Simulation summary

With Boltzmann equation in r2SCAN, we obtain for trigonal BaLa₄Si₃O₁₃ [P3̄] an off-diagonal fraction κOD/κL at room temperature (BTE, r2SCAN) of 28.31 %, a max/min LTC anisotropy at room temperature (DFT-r2SCAN + BTE) of 1.11, a 300 K lattice thermal conductivity (LTC) in the lowest-κ direction from r2SCAN Boltzmann transport calculations of 1.61 W/m·K, a mean relative phonon linewidth at room temperature (r2SCAN) of 3.3 % and a Tr(κL)/3 (r2SCAN, T = 300 K) of 1.67 W/m·K.
With LDA, we obtain for Hf6Zn7 [R-3m] a calculated band gap Eg of 0.00 eV.
Calculations on MnSb4O6Cl2 [P212121] with r2SCAN+U shifted to the HSE06 gap yield an E_onset (direct absorption, α = 1/μm) of 3.86 eV, a calculated energy difference ΔE (absorption onset minus band gap) of 0.20 eV, an E_onset (direct absorption, α = 10/μm) of 4.26 eV, a 589 nm absorption coefficient due to k-conserving transitions of 0.00 per μm and an ideal solar conversion efficiency of a 0.5 micron thick PV cell without phonon-assisted absorption of 0.3 %.
With r2SCAN, we obtain for hexagonal Ba₃Te₂O₉ [P6₃/mmc] a distance between the nearest tellurium and oxygen atoms of 1.86 Å and a distance between the nearest barium and oxygen atoms of 2.78 Å.
Calculations on orthorhombic NaIn₂I₃ [Immm] (ε_biax = -1.5% in the (010) plane) with SCAN+rVV10 yield a cell volume per atom of 37.4 A^3/atom.
With r2SCAN with HSE06 band edges, we obtain for a Nb-on-Y antisite defect (Nb_Y) in fergusonite YNbO₄ (remark: further charges may be stable) a ZPL (h⁺ capture at q = +1) of 3.22 eV, a Franck-Condon shift dFC for capture of a hole by a center of charge +1 of 0.88 eV, a mean phonon energy of the q → q + 1 hole-capture transition with q = +1 of 71 meV, a Huang–Rhys factor (lower bound) for hole capture in the +1 charge state of 12.4, a classical hole capture barrier (q = +1) of 1.58 eV and an emission maximum assuming radiative hole capture by a center of charge +1 of 2.35 eV.
With r2SCAN, we obtain for cubic SrCaAuSn [F4̄3m] a 5d-projected electron count per Au site in the occupied bands of 9.9, a centroid of the occupied Au 5d PDOS (EF = 0) of -3.96 eV, a 5s-projected electron count per Sn site in the occupied bands of 1.7, a centroid of the occupied Sn 5s PDOS (EF = 0) of -6.83 eV, a 5p-projected electron count per Sn site in the occupied bands of 4.0 and a centroid of the occupied Sn 5p PDOS (EF = 0) of -1.19 eV.
Calculations on Cu₂SnTe₃(010) (Imm2) on an AlAs(100) (F4̄3m) substrate with r2SCAN+rVV10 (remark: this method failed a lab check: work of separation) yield a work of separation of 1.28 J/m².
With HSE06, we obtain for a F–Ge defect pair (F_O–Ge_La) in hexagonal La₂O₃ [P3̄m1] (remark: a level of F_O(0) may be missing) an E_bind for neutral defects (> 0 is attractive) of 2.65 eV.
Calculations on orthorhombic MgVF₄ [Cmmm] with r2SCAN+U shifted to the HSE06 gap yield an E_onset (direct absorption, α = 1/μm) of 5.97 eV, a calculated energy difference ΔE (absorption onset minus band gap) of 1.96 eV, an E_onset (direct absorption, α = 10/μm) of 6.02 eV, a 589 nm absorption coefficient due to k-conserving transitions of 0.00 per μm and an ideal solar conversion efficiency of a 0.5 micron thick PV cell without phonon-assisted absorption of 0.0 %.
With r2SCAN, we obtain for La3PdIn5 [P-62m] a 400–700 nm absorption cross section per volume of a sphere in water in the small-particle limit of 16 μm²/μm³ and a 700–1350 nm absorption cross section per volume of a sphere in water in the small-particle limit of 3.9 μm²/μm³.
With LDA, we obtain for Zr4S5SeTe2 [Pm] a DOS within ~0.4 eV of EF of 0.209 states/eV per atom.